DFT results

Formula & Method & Theoretical E_gap [eV] \\
\hline
smithsonite (zinc(II) carbonate) & HSE06@PBE & 5.84 \\